Computed values

Q: What does hybrid DFT (HSE06) give for a tungsten-for-silicon substitution in O45.45Si36.36N18.18 glass (avg. over sites) (remark: this method failed its lab check in oxides; a learned potential made the glass; HSE06 spreads holes too much in silica)?
A: The effective correlation energy U_eff at q = +1 is 1.77 eV and the effective correlation energy U_eff at q = 0 is 1.39 eV.

Task: estimate the hybrid DFT (HSE06) result for a gallium-for-scandium substitution in O60Sc40 glass (avg. over sites) (remark: this method failed its lab check; a learned potential made the glass).
Answer: effective correlation energy U_eff at q = -1 -1.05 eV

Task: estimate the hybrid DFT (HSE06) result for substitutional W on the Ga site (W_{Ga}) in non-crystalline O-In-Ga-Zn (14.3 at.% In, 14.3 at.% Ga and 14.3 at.% Zn, balance O) (mean value for the sites sampled) (remark: this method failed its lab check; a learned potential made the glass; only 3 of 6 sites gave a value).
Answer: effective correlation energy U_eff at q = +2 0.45 eV

Task: estimate the hybrid DFT (HSE06) result for an arsenic-for-silicon substitution in O66.67Si33.33 glass (avg. over sites) (remark: this method failed its lab check; a learned potential made the glass; HSE06 spreads holes too much in silica).
Answer: effective correlation energy U_eff at q = 0 0.04 eV